First-principles data

RbGa(NH2)4 (space group #85)
functional: r2SCAN+rVV10
size of the Ga NMR quadrupolar coupling C_Q: 6.31 MHz
highest-frequency Ga NQR line: 3.16 MHz
V_zz(N): -6.62 ×10²¹ V/m²
η of the EFG at N: 0.52
size of the N NMR quadrupolar coupling C_Q: 3.27 MHz
highest-frequency N NQR line: 2.87 MHz

monoclinic Cu2GeS3, uniaxial ε_[001] = +1.6%, ε_⊥ = 0
functional: PBEsol
softest optical mode frequency at q = 0 (negative if unstable): 68.60 cm-1

Mn3VO8 (space group #36)
functional: r2SCAN+U
number of 3d electrons per manganese atom in filled states: 4.8
DOS-weighted average of E − E_VBM over occupied Mn 3d states: -4.84 eV
number of 3d electrons per vanadium atom in filled states: 2.9
DOS-weighted average of E − E_VBM over occupied V 3d states: -3.54 eV
number of 2p electrons per oxygen atom in filled states: 4.9
DOS-weighted average of E − E_VBM over occupied O 2p states: -3.90 eV

K6Ta5V5O28 (space group #8)
functional: r2SCAN
theoretical E_g: 2.28 eV

Ba2LuTaO6 (space group Fm-3m)
functional: r2SCAN
E_f: -3.49 eV/atom

Li2GeVO5 (space group #129)
functional: r2SCAN
atomic volume: 10.6 Å³/atom

SrCuScSe2S (space group #63), absolute temperature 300 K
functional: r2SCAN
median group velocity of heat-carrying phonons along the direction of lowest thermal conductivity: 1.9 km s⁻¹
median lifetime of the phonons responsible for heat conduction along the hardest heat-flow direction: 14 ps

Hf3Ti2Rh3 (space group Immm)
functional: r2SCAN
theoretical E_g: 0.00 eV

CaHfS3 (space group #62), nitrogen atom occupying a sulfur lattice site (N_S), Wyckoff position 4c at (0.47, 0.25, 0.62)
functional: HSE06
E(-/3+) - E_VBM: 0.47 eV
E_CBM - E(-/3+): 1.87 eV

La2Rh2Ge (space group #15)
functional: r2SCAN
electronic density of states at the Fermi level N(E_F): 0.69 per eV per atom

LaPtGa2 (space group #63)
functional: r2SCAN
L* value: 73
a* value: 0.00
CIELAB b*: -2
colour coordinate C* (CIELAB): 2

La2In (space group #187), (11-24) face
functional: r2SCAN
surface energy γ: 0.82 J/m²

HgMnPoO6 (space group #149)
functional: r2SCAN
E(VB) − E(VB−1) in the spin channel of the valence-band maximum: 0.11 eV

Lu2Sc4SiS5 (space group #12)
functional: r2SCAN, for the best-conducting or the mean polarisation
remark: above a zero of ε1 at 1.87 eV that is too damped to count
energy of the lowest-lying plasmon mode for the most conducting or the mean polarization: 18.81 eV

V4WRu5 (space group #123)
functional: r2SCAN
saturation magnetization: 0.20 T
P(E_F): 61 %

Li2PbGeS4 (space group #121)
functional: r2SCAN
E_f: -0.95 eV/atom

Sr3SiO5 (space group #130), (100) face
functional: r2SCAN
surface energy γ: 1.03 J/m²

Ba2CdF6 (space group #71)
functional: r2SCAN
distance between the nearest cadmium and fluorine atoms: 2.34 angstrom
distance between the nearest barium and fluorine atoms: 2.62 angstrom

TlNiGaF6 (space group #149), neutral missing fluorine atom (v_F), calculated in a cell of 27 atoms
functional: DD-r2SCANH
theoretical largest eigenvalue gap in the neighborhood of the Fermi level: 4.103 eV
theoretical HOMO-LUMO gap: 4.103 eV
total spin magnetic moment of the cell: 5 μ_B
max. atomic spin moment m_s: 1.854 μ_B

LaAu8Al4 (space group #139)
functional: r2SCAN
(ρλ)_max (worst transport axis): 17.3 ×10⁻¹⁶ Ω m²

FeCoAl3 (space group #99)
functional: r2SCAN
magnetic moment per atom: 0.01 μB/atom

BaAu2Zn (space group #62)
functional: r2SCAN
number of 5p electrons per barium atom in filled states: 6.0
occupied Ba 5p band center relative to the Fermi level: -13.98 eV
number of 5d electrons per gold atom in filled states: 9.8
occupied Au 5d band center relative to the Fermi level: -4.63 eV
number of 3d electrons per zinc atom in filled states: 10
occupied Zn 3d band center relative to the Fermi level: -7.55 eV

TaNiRhIr (space group #47)
functional: r2SCAN
elastic tensor component C11: 437 GPa
elastic tensor component C12: 210 GPa
elastic tensor component C13: 237 GPa
elastic tensor component C22: 419 GPa
elastic tensor component C23: 188 GPa
elastic tensor component C33: 438 GPa

AgCr3O8 (space group #12)
functional: r2SCAN+U
m_e*[100]: 5.2 m_0
m_e*[010]: 8.5 m_0
effective electron mass along c*: 11 m_0